DFT results

Q: What does r²SCAN give for Cu$_{3}$Mg$_{2}$SbO$_{6}$ in R-3c?
A: The highest polar longitudinal optical phonon frequency is 774 cm^-1.

Q: What does r2SCAN+U and HSE06 give for Ba$_{2}$CoTeO$_{6}$ in Fm-3m?
A: The highest polar longitudinal optical phonon frequency is 696 cm^-1.

Task: estimate the r2SCAN and r2SCAN+rVV10 result for Ba$_{5}$As$_{4}$ in Cmce.
Answer: highest polar longitudinal optical phonon frequency 167 cm^-1

Task: estimate the r²SCAN result for CsLi(NH$_{2}$)$_{2}$ in P6$_{2}$22.
Answer: highest polar longitudinal optical phonon frequency 3488 cm^-1

Q: What does r2SCAN+U and HSE06 give for Ba$_{2}$InMoO$_{6}$ in I4/mmm?
A: The highest polar longitudinal optical phonon frequency is 766 cm^-1.

Q: What does r2SCAN+U and HSE06 give for BaDyFe$_{2}$O$_{5}$ in Pmma?
A: The highest polar longitudinal optical phonon frequency is 687 cm^-1.

Task: estimate the PBEsol+U result for Cu$_{2}$MgO$_{3}$ in Pmmn.
Answer: highest polar longitudinal optical phonon frequency 603 cm^-1

Q: What does r²SCAN give for MgZn3W4O16 in P2?
A: The highest polar longitudinal optical phonon frequency is 912 cm^-1.